a-Al0.77Ti0.14Hf0.09Ox was studied in r2SCAN+rVV10 (remark: a learned potential made the glass), where its vibrational entropy at 300 K equals 1.70 k_B per atom and its zero-point energy per atom equals 86.5 meV/atom. monoclinic As4Ni2Pd2TiZr2 (space group Pm) was studied in r2SCAN, where its E_hull equals 31 meV/atom, its cohesive energy per atom equals 4.94 eV atom⁻¹, its total density of states (TDOS) at EF equals 0.17 per eV per atom, its Sommerfeld constant without mass enhancement equals 4.3 mJ/(mol K²) and its density equals 7.76 g cm⁻³. A sheet of Hf2Zr2VSe10 (space group C2/m) (1 layer) was studied in PBEsol+DMFT, where its electronic specific-heat coefficient γ equals 52.20 mJ/(mol K²). SrPd2SiAs (space group I4mm) was studied in PBEsol+DMFT, where its electronic specific-heat coefficient γ equals 4.550 mJ/(mol K²).